cubic ZrO<sub>2</sub> in Fm-3m by revPBE+D3 => ν<sub>TO</sub>(Γ) 240 cm-1 [lab value: zone-centre TO phonon 354 cm⁻¹ (fluorite)]
KI in Fm-3m by SCAN => ν<sub>TO</sub>(Γ) 103 cm-1 [lab value: zone-centre TO phonon 101 cm⁻¹ (rock-salt, single crystal, from assignment of second-order Raman spectra)]
galena (PbS) in Fm-3m by revTPSS => ν<sub>TO</sub>(Γ) 74.0 cm-1 [lab value: zone-centre TO phonon 65.3 cm⁻¹ (300 K)]
perovskite KCoF<sub>3</sub> by vdW-DF2 (remark: the highest polar mode's) => ν<sub>TO</sub>(Γ) 393 cm-1
rock salt RbBr by PBEsol => ν<sub>TO</sub>(Γ) 85.2 cm-1 [lab value: zone-centre TO phonon 88 cm⁻¹ (infrared reflectivity oscillator fit)]